Simulation summary

Ge5Si3C4 [Pm] | PET-OMat-S (machine-learned potential) | cell volume V: 179.3 Å³ | number of formula units Z: 1 | volume per atom: 14.94 Å³
SrPtIn [Pnma, orthorhombic] | MACE-MPA-0 (machine-learned potential) | volume of the conventional unit cell: 304.0 Å³ | number of atoms in the cell: 12
In2AlNP2 [Imm2, orthorhombic] | HSE06 hybrid DFT | cell volume V (12 atoms): 236.0 Å³
α-Ta2C | DFT (PBEsol) | volume of the conventional unit cell (Z = 1): 40.90 Å³
Sc5B2N7 [C2/m, monoclinic] | MACE-MPA-0 (machine-learned potential) | unit-cell volume (Z = 2): 313.6 Å³
VZnCd2Ga3 [C2/m] | SevenNet-l3i5 (machine-learned potential) | unit cell volume (14 atoms): 255.3 Å³
RhCu2Zn5 [I4/mmm] | r2SCAN meta-GGA | unit-cell volume: 207.0 Å³ | number of atoms in the cell: 16 | volume per atom: 12.94 Å³
W3MoO12 [I4mm] | r2SCAN meta-GGA | volume of the unit cell: 449.3 Å³ | number of atoms in the cell: 32
MoCd4 [Im-3m] | TM | unit cell volume: 259.8 Å³ | number of atoms in the cell: 10
Pd3AgTe [P21/m, monoclinic] | DFT (PBEsol) | unit cell volume: 165.2 Å³ | number of formula units Z: 2
TiW [Cmmm, orthorhombic] | DFT (PBEsol) | unit-cell volume (4 atoms): 62.57 Å³
RuIrCu3Al5 [Cm] | DFT (PBEsol) | cell volume V (20 atoms): 280.0 Å³ | volume per atom: 14.00 Å³
MgHg2Te3 [I-4m2] | PBE+D3 | cell volume (12 atoms): 421.2 Å³ | volume per atom: 35.10 Å³
Co5As [Cmmm] | DFT (PBEsol) | conventional cell volume: 128.9 Å³ | number of formula units Z: 2
Sr2VSO6 [P-1] | PBE+U | unit cell volume: 235.0 Å³ | number of formula units Z: 2 | volume per atom: 11.75 Å³
Pb4S3Te [Cmmm, orthorhombic] | PET-MAD-S 1.6 (machine-learned potential) | volume of the unit cell: 461.2 Å³ | number of formula units Z: 2
Ba2AsI [R-3m, rhombohedral] | r2SCAN meta-GGA | unit cell volume (hexagonal axes, Z = 3): 507.1 Å³
PbTiO3 [C2/m] | DFT (PBEsol) | unit-cell volume: 272.4 Å³ | number of atoms in the cell: 20
NiAg [R-3m, rhombohedral] | EAM (force field) | volume of the unit cell (hexagonal axes, Z = 6): 173.7 Å³
NiMnSbO6 [Cmmm, orthorhombic] | r2SCAN meta-GGA | unit cell volume: 362.9 Å³ | number of formula units Z: 4
NbMo3 [Cmmm] | DFT (PBEsol) | conventional cell volume: 126.6 Å³ | number of formula units Z: 2
Li2CaCd2Te4 [C2/m, monoclinic] | r2SCAN meta-GGA | cell volume V: 564.2 Å³ | number of formula units Z: 2
Cu2CaSnSSe3 [Cm] | r2SCAN+rVV10 | conventional cell volume: 390.5 Å³ | number of formula units Z: 2
GdRu2P2 [I4/mmm, tetragonal] | r2SCAN meta-GGA | conventional cell volume (10 atoms): 157.7 Å³